DFT results

We ran r2SCAN with HSE06 band edges on Ga-site Mg (Mg$_\text{Ga}$) in langasite-type La$_{3}$Ga$_{5}$SnO$_{14}$ (3f position, fractional coordinates 0.76, 0, 0.5) (remark: By its imaginary polar vibration the perfect crystal would distort at 0 K, and these numbers are for the undistorted form) and found that its luminescence band width at room temperature for capture of an electron by the defect with charge 0 is 0.64 eV.

When Y$_{3}$IrAl$_{3}$SnGe [#174] (uniaxial strain ∥ [11-20]: +1.5%) is calculated with HISS, the density of states N(E) averaged over approximately E$_{F}$ ± 0.2 eV is 0.202 states/eV per atom.

We ran r2SCAN+rVV10 on SeS$_{2}$ [#5] (remark: has imaginary modes) and found that its most imaginary phonon frequency is -13 1/cm, its highest phonon frequency ω$_{max}$ is 462 1/cm and its highest long-wavelength LO phonon frequency ω$_{LO}$ is 461 1/cm.

When YbCu3Mn4O12 [Im-3] is calculated with r2SCAN+U, the per-atom electron population of the occupied Mn(3d) states is 4.8, the occupied Mn 3d band centre relative to E$_{F}$ is -5.04 eV, the per-atom electron population of the occupied O(2p) states is 5.0 and the occupied O 2p band centre relative to E$_{F}$ is -4.21 eV.